Formula, Symmetry, Method, Result
V4Mn5Ru, No. 123, r2SCAN + spin-orbit coupling, magnetocrystalline anisotropy constant 1.48 MJ/m³; magnetic anisotropy energy (MAE) 0.14 meV per magnetic atom; magnetic anisotropy field HK 10 T; magnetic hardness parameter 3.81; theoretical (BH)_max 25 kJ/m³; net spin magnetization 0.36 T
Y3CrAl3Si2, P-62m, r2SCAN + spin-orbit coupling, magnetocrystalline anisotropy constant 0.051 MJ/m³; magnetic anisotropy energy (MAE) 0.057 meV per magnetic atom
HfNi9Zn2, No. 123, r2SCAN + spin-orbit coupling, magnetocrystalline anisotropy constant 0.11 MJ/m³; magnetic anisotropy energy (MAE) 0.012 meV per magnetic atom; magnetic hardness parameter 1.55; theoretical (BH)_max 11 kJ/m³; net spin magnetization 0.24 T
Ba3MnS5, No. 140, r2SCAN + spin-orbit coupling, magnetocrystalline anisotropy constant -0.25 MJ/m³; magnetic anisotropy energy (MAE) -0.38 meV per magnetic atom
V2MnPd6, No. 12, r2SCAN + spin-orbit coupling, magnetocrystalline anisotropy constant 0.16 MJ/m³; magnetic anisotropy energy (MAE) 0.045 meV per magnetic atom
MnPtZn2, No. 139, r2SCAN + spin-orbit coupling, magnetocrystalline anisotropy constant 4.17 MJ/m³; magnetic anisotropy energy (MAE) 1.5 meV per magnetic atom
Tl2MnF6, No. 225, r2SCAN + spin-orbit coupling, magnetocrystalline anisotropy constant -0.0086 MJ/m³; magnetic anisotropy energy (MAE) -0.0082 meV per magnetic atom
NiRh3Pt, No. 12, r2SCAN + spin-orbit coupling, magnetocrystalline anisotropy constant 0.48 MJ/m³; magnetic anisotropy energy (MAE) 0.20 meV per magnetic atom; magnetic anisotropy field HK 3.5 T; magnetic hardness parameter 2.28; theoretical (BH)_max 23 kJ/m³; net spin magnetization 0.34 T
WFe14Al, No. 123, r2SCAN + spin-orbit coupling, magnetocrystalline anisotropy constant -1.60 MJ/m³; magnetic anisotropy energy (MAE) -0.14 meV per magnetic atom; net spin magnetization 2.07 T
Sr2CoTiO6, No. 225, r2SCAN + spin-orbit coupling, magnetocrystalline anisotropy constant 0.33 MJ/m³; magnetic anisotropy energy (MAE) 0.23 meV per magnetic atom
VRhSi, No. 62, r2SCAN + spin-orbit coupling, magnetocrystalline anisotropy constant 0.52 MJ/m³; magnetic anisotropy energy (MAE) 0.13 meV per magnetic atom
Ni6RhPd, P4/mmm, r2SCAN + spin-orbit coupling, magnetocrystalline anisotropy constant 0.46 MJ/m³; magnetic anisotropy energy (MAE) 0.038 meV per magnetic atom; magnetic anisotropy field HK 1.5 T; magnetic hardness parameter 0.97; theoretical (BH)_max 122 kJ/m³; net spin magnetization 0.78 T
FeSn, No. 12, r2SCAN + spin-orbit coupling, magnetocrystalline anisotropy constant 0.53 MJ/m³; magnetic anisotropy energy (MAE) 0.12 meV per magnetic atom; magnetic anisotropy field HK 1.7 T; magnetic hardness parameter 1.02; net spin magnetization 0.80 T
TiCrC, P-62m, r2SCAN + spin-orbit coupling, magnetocrystalline anisotropy constant -0.68 MJ/m³; magnetic anisotropy energy (MAE) -0.13 meV per magnetic atom; net spin magnetization 0.49 T
Li2MgVF6, R3, r2SCAN + spin-orbit coupling, magnetocrystalline anisotropy constant 0.0057 MJ/m³; magnetic anisotropy energy (MAE) 0.0037 meV per magnetic atom; net spin magnetization 0.34 T
Ni3Rh2Pt3, No. 71, r2SCAN + spin-orbit coupling, magnetocrystalline anisotropy constant 2.14 MJ/m³; magnetic anisotropy field HK 8.6 T; magnetic hardness parameter 2.62; theoretical (BH)_max 78 kJ/m³; net spin magnetization 0.62 T